Computed values

Calculations on CaLa2Au3 [Cmmm, no. 65] with DFT-r2SCAN yield a heat of formation of -0.84 eV per atom.
Calculations on CeSi [Pnma, no. 62] with DFT-PBE yield a heat of formation of -0.65 eV per atom.
Calculations on TiNiPdPt [I-4m2, no. 119] with DFT-r2SCAN yield a heat of formation of -0.63 eV per atom.
Calculations on Nb5Al3 [Cmmm, no. 65] with PET-MAD-S 1.6 (machine-learned potential) yield a heat of formation of -0.28 eV per atom.
With r2SCAN-L, we obtain for Sc3RuGa2Zn3 [P-62m, no. 189] a heat of formation of -0.43 eV per atom.
With BLYP, we obtain for Al6BiSbTe4 [P4/mmm, no. 123] (1 + 1 superlattice) (remark: doubtful: it includes the strain energy of another functional's geometry) a heat of formation of -0.15 eV per atom.
Calculations on NbPt3 [I4/mmm, no. 139] with DFT-PBEsol yield a heat of formation of -0.68 eV per atom.
Calculations on SrLaPt [Pmmn, no. 59] with r2SCAN+rVV10 yield a heat of formation of -0.79 eV per atom.